Computed values

Compound  Space group  Functional  Shortest P–O distance [angstrom]  Shortest V–O distance [angstrom]  Shortest Zn–O distance [angstrom]
O₁₄P₄V₃Zn  P2₁/c, No. 14  r2SCAN+U  1.49  2.09  2.12